Task: estimate the r2SCAN+rVV10 shifted to the HSE06 gap result for LiSH·H2O in C2/m, no. 12.
Answer: direct optical absorption onset E_onset at 1 μm⁻¹ 5.57 eV, computed absorption onset relative to the band gap 0.08 eV, direct optical absorption onset E_onset at 10 μm⁻¹ 6.17 eV, optical absorption coefficient for vertical transitions at a wavelength of 589 nm 0.00 per μm and ideal solar conversion efficiency of a 0.5 micron thick PV cell without phonon-assisted absorption 0.0 %

Q: What does r2SCAN+rVV10 shifted to the HSE06 gap give for MgSb2H4F16 in P-1?
A: The direct optical absorption onset E_onset at 1 μm⁻¹ is 7.79 eV, the computed absorption onset relative to the band gap is 0.25 eV, the direct optical absorption onset E_onset at 10 μm⁻¹ is 8.21 eV, the optical absorption coefficient for vertical transitions at a wavelength of 589 nm is 0.00 per μm and the ideal solar conversion efficiency of a 0.5 micron thick PV cell without phonon-assisted absorption is 0.0 %.

Task: estimate the r2SCAN shifted to the HSE06 gap result for Ba2SrB6O12 in R-3c, no. 167.
Answer: direct optical absorption onset E_onset at 1 μm⁻¹ 7.11 eV, computed absorption onset relative to the band gap 0.61 eV, direct optical absorption onset E_onset at 10 μm⁻¹ 8.43 eV, optical absorption coefficient for vertical transitions at a wavelength of 589 nm 0.00 per μm and ideal solar conversion efficiency of a 0.5 micron thick PV cell without phonon-assisted absorption 0.0 %

Q: What does r2SCAN+rVV10 shifted to the HSE06 gap give for C15H16N4O2 in Cc?
A: The direct optical absorption onset E_onset at 1 μm⁻¹ is 4.62 eV, the computed absorption onset relative to the band gap is 0.03 eV, the direct optical absorption onset E_onset at 10 μm⁻¹ is 4.98 eV, the optical absorption coefficient for vertical transitions at a wavelength of 589 nm is 0.00 per μm and the ideal solar conversion efficiency of a 0.5 micron thick PV cell without phonon-assisted absorption is 0.0 %.

Q: What does r2SCAN+rVV10 shifted to the HSE06 gap give for K3Ac3US8 in R-3m, no. 166?
A: The direct optical absorption onset E_onset at 1 μm⁻¹ is 2.96 eV, the computed absorption onset relative to the band gap is 0.09 eV, the direct optical absorption onset E_onset at 10 μm⁻¹ is 4.69 eV, the optical absorption coefficient for vertical transitions at a wavelength of 589 nm is 0.00 per μm and the ideal solar conversion efficiency of a 0.5 micron thick PV cell without phonon-assisted absorption is 2.0 %.

Task: estimate the r2SCAN+rVV10 shifted to the HSE06 gap result for C4H11NO6P2 in P-1.
Answer: direct optical absorption onset E_onset at 1 μm⁻¹ 7.88 eV, computed absorption onset relative to the band gap 0.32 eV, direct optical absorption onset E_onset at 10 μm⁻¹ 8.60 eV, optical absorption coefficient for vertical transitions at a wavelength of 589 nm 0.00 per μm and ideal solar conversion efficiency of a 0.5 micron thick PV cell without phonon-assisted absorption 0.0 %

Q: What does r2SCAN+U+rVV10 shifted to the HSE06 gap give for CaPbMnCl6 in P-31c, no. 163?
A: The direct optical absorption onset E_onset at 1 μm⁻¹ is 4.79 eV, the computed absorption onset relative to the band gap is 0.08 eV, the direct optical absorption onset E_onset at 10 μm⁻¹ is 4.99 eV, the optical absorption coefficient for vertical transitions at a wavelength of 589 nm is 0.00 per μm and the ideal solar conversion efficiency of a 0.5 micron thick PV cell without phonon-assisted absorption is 0.0 %.

Task: estimate the r2SCAN+rVV10 shifted to the HSE06 gap result for C6H6S5 in P21/c.
Answer: direct optical absorption onset E_onset at 1 μm⁻¹ 2.91 eV, computed absorption onset relative to the band gap 0.07 eV, direct optical absorption onset E_onset at 10 μm⁻¹ 2.99 eV, optical absorption coefficient for vertical transitions at a wavelength of 589 nm 0.00 per μm and ideal solar conversion efficiency of a 0.5 micron thick PV cell without phonon-assisted absorption 5.5 %

Q: What does r2SCAN shifted to the HSE06 gap give for Tl2GaPaF8 in I-4m2?
A: The direct optical absorption onset E_onset at 1 μm⁻¹ is 4.40 eV, the computed absorption onset relative to the band gap is 0.06 eV, the direct optical absorption onset E_onset at 10 μm⁻¹ is 4.46 eV, the optical absorption coefficient for vertical transitions at a wavelength of 589 nm is 0.00 per μm and the ideal solar conversion efficiency of a 0.5 micron thick PV cell without phonon-assisted absorption is 0.0 %.

Q: What does r2SCAN shifted to the HSE06 gap give for AmSiBO5 in P3_1, no. 144?
A: The direct optical absorption onset E_onset at 1 μm⁻¹ is 3.45 eV, the computed absorption onset relative to the band gap is 0.02 eV, the direct optical absorption onset E_onset at 10 μm⁻¹ is 3.51 eV, the optical absorption coefficient for vertical transitions at a wavelength of 589 nm is 0.00 per μm and the ideal solar conversion efficiency of a 0.5 micron thick PV cell without phonon-assisted absorption is 1.4 %.

Task: estimate the r2SCAN+U+rVV10 shifted to the HSE06 gap result for MnSO4·4H2O in P2_1/c, no. 14.
Answer: direct optical absorption onset E_onset at 1 μm⁻¹ 6.71 eV, computed absorption onset relative to the band gap 1.17 eV, direct optical absorption onset E_onset at 10 μm⁻¹ 8.43 eV, optical absorption coefficient for vertical transitions at a wavelength of 589 nm 0.00 per μm and ideal solar conversion efficiency of a 0.5 micron thick PV cell without phonon-assisted absorption 0.0 %

Q: What does r2SCAN+rVV10 shifted to the HSE06 gap give for C18F16 in P-1, no. 2?
A: The direct optical absorption onset E_onset at 1 μm⁻¹ is 4.07 eV, the computed absorption onset relative to the band gap is 0.53 eV, the direct optical absorption onset E_onset at 10 μm⁻¹ is 4.16 eV, the optical absorption coefficient for vertical transitions at a wavelength of 589 nm is 0.00 per μm and the ideal solar conversion efficiency of a 0.5 micron thick PV cell without phonon-assisted absorption is 0.2 %.

Q: What does r2SCAN+U shifted to the HSE06 gap give for PaHfMoO6 in P-31c, no. 163?
A: The direct optical absorption onset E_onset at 1 μm⁻¹ is 3.30 eV, the computed absorption onset relative to the band gap is 0.23 eV, the direct optical absorption onset E_onset at 10 μm⁻¹ is 3.83 eV, the optical absorption coefficient for vertical transitions at a wavelength of 589 nm is 0.00 per μm and the ideal solar conversion efficiency of a 0.5 micron thick PV cell without phonon-assisted absorption is 2.5 %.

Task: estimate the r2SCAN+rVV10 shifted to the HSE06 gap result for CsNaZnBr4 in P2_1/m, no. 11.
Answer: direct optical absorption onset E_onset at 1 μm⁻¹ 5.02 eV, computed absorption onset relative to the band gap 0.08 eV, direct optical absorption onset E_onset at 10 μm⁻¹ 5.81 eV, optical absorption coefficient for vertical transitions at a wavelength of 589 nm 0.00 per μm and ideal solar conversion efficiency of a 0.5 micron thick PV cell without phonon-assisted absorption 0.0 %

Task: estimate the r2SCAN shifted to the HSE06 gap result for Pb3Zr2TiO9 in Cm.
Answer: direct optical absorption onset E_onset at 1 μm⁻¹ 4.19 eV, computed absorption onset relative to the band gap 0.40 eV, direct optical absorption onset E_onset at 10 μm⁻¹ 4.55 eV, optical absorption coefficient for vertical transitions at a wavelength of 589 nm 0.00 per μm and ideal solar conversion efficiency of a 0.5 micron thick PV cell without phonon-assisted absorption 0.0 %

Q: What does r2SCAN+rVV10 shifted to the HSE06 gap give for TlCaSCl in R3m, no. 160?
A: The direct optical absorption onset E_onset at 1 μm⁻¹ is 3.96 eV, the computed absorption onset relative to the band gap is 0.69 eV, the direct optical absorption onset E_onset at 10 μm⁻¹ is 4.02 eV, the optical absorption coefficient for vertical transitions at a wavelength of 589 nm is 0.00 per μm and the ideal solar conversion efficiency of a 0.5 micron thick PV cell without phonon-assisted absorption is 0.1 %.

Task: estimate the r2SCAN+rVV10 shifted to the HSE06 gap result for C15H14Cl2 in P-1, no. 2.
Answer: direct optical absorption onset E_onset at 1 μm⁻¹ 4.47 eV, computed absorption onset relative to the band gap 0.00 eV, direct optical absorption onset E_onset at 10 μm⁻¹ 4.52 eV, optical absorption coefficient for vertical transitions at a wavelength of 589 nm 0.00 per μm and ideal solar conversion efficiency of a 0.5 micron thick PV cell without phonon-assisted absorption 0.0 %

Task: estimate the r2SCAN shifted to the HSE06 gap result for KNa3Al4Si4O16 in P63.
Answer: direct optical absorption onset E_onset at 1 μm⁻¹ 7.61 eV, computed absorption onset relative to the band gap 1.15 eV, direct optical absorption onset E_onset at 10 μm⁻¹ 8.06 eV, optical absorption coefficient for vertical transitions at a wavelength of 589 nm 0.00 per μm and ideal solar conversion efficiency of a 0.5 micron thick PV cell without phonon-assisted absorption 0.0 %

Task: estimate the r2SCAN+rVV10 shifted to the HSE06 gap result for C35H33NO4S in P1, no. 1.
Answer: direct optical absorption onset E_onset at 1 μm⁻¹ 3.94 eV, computed absorption onset relative to the band gap 0.05 eV, direct optical absorption onset E_onset at 10 μm⁻¹ 4.85 eV, optical absorption coefficient for vertical transitions at a wavelength of 589 nm 0.00 per μm and ideal solar conversion efficiency of a 0.5 micron thick PV cell without phonon-assisted absorption 0.0 %

Q: What does r2SCAN+rVV10 shifted to the HSE06 gap give for NbAsO4 in P-1, no. 2?
A: The direct optical absorption onset E_onset at 1 μm⁻¹ is 4.09 eV, the computed absorption onset relative to the band gap is 0.28 eV, the direct optical absorption onset E_onset at 10 μm⁻¹ is 4.44 eV, the optical absorption coefficient for vertical transitions at a wavelength of 589 nm is 0.00 per μm and the ideal solar conversion efficiency of a 0.5 micron thick PV cell without phonon-assisted absorption is 0.0 %.